{"formula": "TlIBr6", "sg": "P-1", "xc": "r²SCAN", "cell volume (Z = 1) [Å³]": 300.6}
{"formula": "Au6CdAg", "sg": "Cmmm", "xc": "r²SCAN+D3(BJ)-ATM", "cell volume (16 atoms) [Å³]": 281.0, "volume per atom [Å³]": 17.56}
{"formula": "ordered Rb0.2Cs0.8F", "sg": "C2/m", "xc": "r²SCAN0", "cell volume [Å³]": 517.5, "number of atoms in the cell": 20}
{"formula": "HfSn3O8", "sg": "Amm2", "xc": "GGA-PBEsol", "cell volume [Å³]": 271.3, "number of atoms in the cell": 24}
{"formula": "Zn6S3Se2Te", "sg": "P-4m2", "xc": "GGA-PBEsol", "cell volume (12 atoms) [Å³]": 258.9, "volume per atom [Å³]": 21.58}
{"formula": "Na2O", "sg": "Fm-3m", "xc": "LAK", "cell volume (12 atoms) [Å³]": 166.0}
{"formula": "theta-Al2O3", "xc": "r²SCAN", "cell volume [Å³]": 187.2, "number of atoms in the cell": 20, "volume per atom [Å³]": 9.360}
{"formula": "In3Al2SbAs4", "sg": "R3m", "xc": "r²SCAN", "cell volume (hexagonal axes) [Å³]": 822.2, "number of formula units Z": 3, "volume per atom [Å³]": 27.41}
{"formula": "ScMn3P3", "sg": "P-31m", "xc": "r²SCAN+rVV10", "cell volume [Å³]": 253.0, "number of atoms in the cell": 14}
{"formula": "rutile TiO2", "xc": "rigid-ion Morse (force field)", "cell volume (6 atoms) [Å³]": 62.80, "volume per atom [Å³]": 10.47}
{"formula": "Ag5F4Br", "sg": "I4/m", "xc": "GGA-PBEsol", "cell volume (20 atoms) [Å³]": 314.3}
{"formula": "Ti2Sb", "sg": "P63/mmc", "xc": "GGA-PBEsol", "cell volume (Z = 2) [Å³]": 105.7}
{"formula": "ScCa2TaO6", "sg": "P4/mmm", "xc": "GGA-PBEsol", "cell volume [Å³]": 128.0, "number of atoms in the cell": 10}
{"formula": "MgCdZnTe3", "sg": "P3m1", "xc": "r²SCAN", "cell volume [Å³]": 195.1, "number of formula units Z": 1, "volume per atom [Å³]": 32.51}
{"formula": "Ag2InGaTe4", "sg": "I-4", "xc": "r²SCANh", "cell volume [Å³]": 515.7, "number of formula units Z": 2, "volume per atom [Å³]": 32.23}
{"formula": "MgZn2STeSe", "sg": "C2", "xc": "GGA-PBEsol", "cell volume [Å³]": 581.9, "number of formula units Z": 4}